Computed values

| crystal | symmetry | theory | result |
|---|---|---|---|
| CsZnP | P63/mmc | GGA-PBEsol | lowest optical phonon at the zone centre (negative if imaginary) 41.96 cm⁻¹ |
| C26H26O8 | P-1 | r²SCAN+rVV10 | nearest neighbours (H–O) 0.98 Å; nearest neighbours (C–H) 1.08 Å; nearest neighbours (C–O) 1.22 Å; nearest neighbours (C–C) 1.39 Å |